Q: What does PBE give for La2NiZn5 in Amm2?
A: The cell volume is 313.3 Å³, the number of atoms in the cell is 16 and the volume per atom is 19.58 Å³.

Q: What does r2SCAN give for Ca3 O1 S4 Ti1 in No. 2?
A: The cell volume is 1519 Å³, the number of atoms in the cell is 72 and the volume per atom is 21.10 Å³.

Q: What does PET-MAD-S 1.6 (machine-learned potential) give for Al2 Ru3 W1 in No. 65?
A: The cell volume is 166.4 Å³ and the number of atoms in the cell is 12.

Task: estimate the SCAN+rVV10 result for ordered Hf₀.₅Ti₀.₅N in No. 166.
Answer: cell volume (hexagonal axes, 12 atoms) 125.5 Å³